DFT results

[GGA-PBEsol] tetragonal Ti2MoAl5 in I4/mmm: E_form = -0.31 eV/atom
[r²SCAN] monoclinic NiPu2O8 in C2/m: E_form = -2.03 eV/atom
[r²SCAN] tetragonal LaNiCuSi2 in I-4m2: E_form = -0.69 eV/atom
[r²SCAN] Sr2NiIrGa4 in Amm2: E_form = -0.55 eV/atom
[PET-OMat-S (machine-learned potential)] Cs2RbTaS2Se2 in Cmm2: E_form = -1.23 eV/atom
[rev-vdW-DF2] monoclinic K2SnBr4 in C2/m (remark: doubtful: it relaxed to a cell whose proportions differ from the given one's by over 8%): E_form = -1.63 eV/atom
[r²SCAN] tetragonal CrNi6Cu in P4/mmm: E_form = 0.03 eV/atom
[r²SCAN] tetragonal Nb3P in P42/n: E_form = -0.73 eV/atom
[r²SCAN] LaRhGa2 in Cmmm: E_form = -0.83 eV/atom
[r²SCAN] monoclinic Y2Al3Ge2 in C2/m: E_form = -0.58 eV/atom
[HSE] monoclinic TiNbS3Se in Cm (remark: doubtful: it includes the strain energy of another functional's geometry): E_form = -1.22 eV/atom
[r2SCAN+rVV10] tetragonal Ba2MgS2Cl2 in I4/mmm: E_form = -2.42 eV/atom